Calculated properties

Ni2ZrTiO6 in R3 / PW91 (remark: another spin order may be lower) / total magnetic moment per formula unit: 4.0 μB
SrCa3Mg4Si8O24 in No. 3 / r²SCAN+rVV10 / total magnetic moment per formula unit: 0.00 μB